First-principles data

formula & space group & theory & remark & magnetic moment per formula unit [μB] \\
\hline
Cu$_5$CoAl$_4$ intermetallic & #123 & BEEF-vdW & another spin order may be lower & 1.25 \\
As$_7$In$_{24}$NiSe$_{48}$ & #1 & r2SCAN+rVV10 & the magnetic order is undecided & 1.00 \\
half-Heusler GeNiZr & - & r2SCAN & - & 0.00 \\
Fe$_2$NiB$_3$ (iron nickel boride) & #63 & r2SCAN & another spin order may be lower & 2.53 \\
Fe$_5$CuPd$_2$N$_2$ (iron copper palladium nitride) & #139 & PBE & another spin order may be lower & 13.69 \\
Ga$_5$In$_2$Sb$_3$Te$_6$ & #22 & HSE06 & - & 0.00 \\
Ta$_2$NiCuAl$_2$ intermetallic & #12 & r2SCAN & the magnetic order is undecided & 0.40 \\
TiTa$_5$Re$_{10}$N$_{24}$ (titanium tantalum rhenium nitride) & #12 & PBEsol & - & 0.00 \\
RaBe$_2$As$_2$ (radium beryllium arsenide) & #139 & r2SCAN & - & 0.00 \\
Mn$_2$IrBe$_3$ intermetallic & #194 & r2SCAN & - & 0.00 \\
Ni23B6 & Fm-3m & r2SCAN & - & 0.00 \\
B$_3$Ca$_4$N$_6$Na & #229 & r2SCAN & - & 0.00 \\
Co2FeSi & Fm-3m & RPBE & - & 5.49 \\
Ni2CoSe4 & C2/m & r2SCAN & - & 0.00 \\
full-Heusler GaHfPd$_2$ & - & HSEsol & - & 0.00 \\
NO$_7$TiV & #61 & r2SCAN+rVV10 & - & 0.00 \\
Co2ZrTiO6 & R3 & PBE & another spin order may be lower & 6.0 \\
CCuNbO$_5$ & #56 & r2SCAN+rVV10 & - & 0.00 \\
Zr4Si7 & P-4m2 & r2SCAN & - & 0.00 \\
LiNbTe2 & P63/mmc & r2SCAN & - & 0.00 \\
NaFeO$_3$ (sodium iron oxide) & #221 & r2SCAN+U & - & 4.5 \\
MnCu$_4$In$_3$ intermetallic & #156 & PBEsol & another spin order may be lower & 3.87 \\
RbCu$_2$Br$_3$ (rubidium copper bromide) & #63 & r2SCAN+rVV10 & - & 0.00 \\
Cs$_2$IrH$_5$ (cesium iridium hydride) & #123 & r2SCAN & - & 0.00 \\